Simulation summary

When Pt$_{8}$SiB$_{2}$ (C2/m, No. 12) is calculated with r2SCAN, the unit cell volume (22 atoms) is 312.8 Å³.
When ordered PdAl$_{1.75}$In$_{0.25}$ (P-43m, No. 215) is calculated with PET-OMAD-S (machine-learned potential), the cell volume is 210.4 Å³, the number of atoms in the cell is 12 and the volume per atom is 17.54 Å³.
When KSrP (P63/mmc) is calculated with r2SCAN, the unit-cell volume is 175.3 Å³ and the number of formula units Z is 2.
We ran PBEsol on SnSi$_{2}$O$_{6}$ (C222, No. 21) and found that its unit-cell volume is 294.2 Å³ and its number of atoms in the cell is 18.
When CsCl-type CsBr (Pm-3m) is calculated with r2SCAN, the unit cell volume (Z = 1) is 81.16 Å³.
When Ti$_{4}$GeAs$_{7}$ (Pm, No. 6) is calculated with r2SCAN, the unit-cell volume is 201.1 Å³, the number of atoms in the cell is 12 and the volume per atom is 16.76 Å³.
We ran PBEsol on 4H-germanium and found that its cell volume (8 atoms) is 182.8 Å³ and its volume per atom is 22.85 Å³.
When CaBe2Ge2-type LaNi$_{2}$As$_{2}$ is calculated with PBE, the unit cell volume is 173.2 Å³ and the number of formula units Z is 2.
We ran r2SCAN on VNiAs (P-62m, No. 189) and found that its volume of the unit cell (Z = 3) is 119.2 Å³ and its volume per atom is 13.24 Å³.
We ran MACE-MPA-0+D3(BJ) (machine-learned potential) on Si$_{2}$CO$_{6}$ (C2, No. 5) and found that its cell volume is 188.2 Å³ and its number of atoms in the cell is 18.
We ran r2SCAN on Li3Zn2Be8B3O16 (Pc) and found that its volume of the conventional unit cell is 481.9 Å³, its number of atoms in the cell is 64 and its volume per atom is 7.530 Å³.
When Sc$_{2}$OsPt (Fm-3m, No. 225) is calculated with r²SCAN+rVV10, the conventional cell volume (Z = 4) is 267.2 Å³.